Ca4Mn4O11 (space group P21, No. 4)
functional: r2SCAN+U shifted to the HSE06 gap
RI (long-wavelength limit): 2.38
electronic part of the relative permittivity (εel): 5.66
RI at 589 nm: 2.60
birefringence Δn at long wavelengths: 0.049
birefringence at 589 nm: 0.114
photon energy at which the direct absorption coefficient reaches 1 μm⁻¹: 2.58 eV